[r2SCAN meta-GGA] cubic BaTiO3 (space group Pm-3m): volume of the conventional unit cell (5 atoms) = 63.72 Å³
[SevenNet-l3i5 (machine-learned potential)] Ti2Rh2Co2ZnAl (space group Fmm2): cell volume V = 862.9 Å³, number of formula units Z = 8
[r2SCAN meta-GGA] YCu2 (space group Imma): unit-cell volume = 211.6 Å³, number of formula units Z = 4, volume per atom = 17.63 Å³
[r²SCAN+rVV10] VOF (space group Pca2₁): cell volume V (12 atoms) = 127.6 Å³, volume per atom = 10.63 Å³
[r²SCAN+D3(BJ)-ATM+SOC] LaAg₄Ga₂ (space group I4/mmm): volume of the conventional unit cell (Z = 2) = 268.0 Å³, volume per atom = 19.15 Å³
[r2SCAN meta-GGA] Heusler LiNi₂Sn: unit cell volume (16 atoms) = 210.1 Å³, volume per atom = 13.13 Å³
[r2SCAN meta-GGA] Ru₃Ti₂Al (space group P3̄m1): conventional cell volume (Z = 1) = 84.21 Å³
[r2SCAN meta-GGA] PtSi₃P₂ (space group P1): volume of the unit cell = 205.8 Å³, number of atoms in the cell = 12, volume per atom = 17.15 Å³